Simulation summary

crystal & space group & method & remark & result \\
\hline
Rb2Si3B2O10 & I212121 & r2SCAN & - & unit-cell volume 889.4 Å³; number of formula units Z 4; volume per atom 13.08 Å³ \\
orthorhombic Hf$_{3}$Ti intermetallic & Imm2, No. 44 & r2SCAN & - & unit-cell volume 169.2 Å³; number of formula units Z 2; volume per atom 21.15 Å³ \\
Mg2Au3Ag3 & Immm & r2SCAN+D4 & - & unit-cell volume 276.5 Å³; number of formula units Z 2 \\
monoclinic PtAu$_{7}$In$_{2}$ intermetallic & Pm, No. 6 & r2SCAN & - & unit-cell volume (10 atoms) 178.5 Å³ \\
tetragonal Ca$_{2}$RuNbO$_{6}$ (calcium ruthenium niobium oxide) & I4/m, No. 87 & MACE-MPA-0 (machine-learned potential) & - & unit-cell volume (Z = 2) 246.3 Å³ \\
tetragonal Te$_{5}$O$_{4}$F$_{22}$ & I4/mmm, No. 139 & r2SCAN+rVV10 & - & unit-cell volume 1198 Å³; number of formula units Z 2 \\
trigonal WMoCo$_{8}$Al$_{2}$ intermetallic & P3m1, No. 156 & r2SCAN & doubtful & unit-cell volume 145.6 Å³; number of formula units Z 1 \\
tetragonal Mn$_{2}$GaGe (manganese gallium germanide) & I4mm, No. 107 & MACE-MPA-0 (machine-learned potential) & - & unit-cell volume 109.5 Å³; number of atoms in the cell 8; volume per atom 13.69 Å³ \\
V2ZrSi2 & I4/mmm & r2SCAN & - & unit-cell volume 152.4 Å³; number of formula units Z 2; volume per atom 15.24 Å³ \\
TlGaSiSe4 & I222 & r2SCAN+rVV10 & - & unit-cell volume 393.7 Å³; number of formula units Z 2 \\
tetragonal Li$_{2}$YLuPt$_{2}$Ge$_{2}$ & P$\bar{4}$m2, No. 115 & PBEsol & - & unit-cell volume (8 atoms) 131.8 Å³ \\
Sc6Ni2Ga3Sn & I4mm & MACE-MPA-0 (machine-learned potential) & - & unit-cell volume 447.6 Å³; number of atoms in the cell 24 \\
orthorhombic HfV$_{2}$O$_{4}$ (hafnium vanadium oxide) & Imma, No. 74 & MACE-MPA-0 (machine-learned potential) & - & unit-cell volume 304.2 Å³; number of atoms in the cell 28; volume per atom 10.86 Å³ \\
tetragonal MgZnSe$_{2}$ (magnesium zinc selenide) & I$\bar{4}$2d, No. 122 & MACE-MPA-0 (machine-learned potential) & - & unit-cell volume 407.1 Å³; number of formula units Z 4 \\
rhombohedral In$_{7}$N$_{2}$P$_{5}$ & R3m, No. 160 & GFN1-xTB (tight binding) & - & unit-cell volume (hexagonal axes, Z = 3) 1004 Å³ \\
monoclinic Tl$_{2}$PbCeSe$_{4}$ (thallium lead cerium selenide) & P2/m, No. 10 & r2SCAN+rVV10 & - & unit-cell volume 240.7 Å³; number of atoms in the cell 8 \\
cubic RaSrCaFeO$_{6}$ & F$\bar{4}$3m, No. 216 & r2SCAN & - & unit-cell volume (Z = 4) 551.8 Å³ \\
Sc2Co3Ir & R-3m & HSE06 & - & unit-cell volume (hexagonal axes) 247.5 Å³; number of formula units Z 3; volume per atom 13.75 Å³ \\
HfS2 & C2/m & PBE+D3(BJ) & - & unit-cell volume 129.4 Å³; number of formula units Z 2; volume per atom 21.56 Å³ \\
cubic NiPt intermetallic & Pm$\bar{3}$m, No. 221 & PET-OMat-S (machine-learned potential) & - & unit-cell volume (Z = 1) 26.56 Å³; volume per atom 13.28 Å³ \\
triclinic Bi$_{2}$O$_{2}$(SO$_{3}$) & P1, No. 1 & HSE06 & - & unit-cell volume 118.7 Å³; number of atoms in the cell 8 \\
L12 trinickel silicide & - & AM05 & - & unit-cell volume 41.48 Å³; number of formula units Z 1; volume per atom 10.37 Å³ \\
Cs4Ca2Cl4IBr3 & Amm2 & r2SCAN & - & unit-cell volume 1086 Å³; number of formula units Z 2 \\
orthorhombic NiPtGe$_{2}$O$_{6}$ & Cmmm, No. 65 & r2SCAN+U & - & unit-cell volume (Z = 2) 206.0 Å³ \\
monoclinic TiNb$_{4}$ intermetallic & C2/m, No. 12 & r2SCAN+rVV10 & - & unit-cell volume 176.7 Å³; number of atoms in the cell 10 \\
cubic ZnCu$_{3}$O$_{4}$ (zinc copper oxide) & Pm$\bar{3}$m, No. 221 & rVV10 & - & unit-cell volume (Z = 1) 78.96 Å³ \\
cubic TaAu$_{3}$ intermetallic & Fm$\bar{3}$m, No. 225 & r2SCAN+SOC & - & unit-cell volume 274.8 Å³; number of formula units Z 4 \\
trigonal InGa$_{4}$BP$_{6}$ & P3m1, No. 156 & r2SCAN+D3(BJ) & - & unit-cell volume 233.3 Å³; number of atoms in the cell 12 \\
WRhPt6 & I4/mmm & r2SCAN & - & unit-cell volume 241.8 Å³; number of atoms in the cell 16 \\
rhombohedral yttrium amide & R3c, No. 161 & r2SCAN+D3 & - & unit-cell volume (hexagonal axes, Z = 6) 560.4 Å³ \\
tetragonal KAg$_{2}$PS$_{4}$ & I$\bar{4}$2m, No. 121 & optB88-vdW & - & unit-cell volume (16 atoms) 366.3 Å³; volume per atom 22.89 Å³ \\
hexagonal VZn$_{3}$ intermetallic & P6$_{3}$/mmc, No. 194 & SevenNet-0 (machine-learned potential) & - & unit-cell volume (8 atoms) 113.9 Å³; volume per atom 14.24 Å³ \\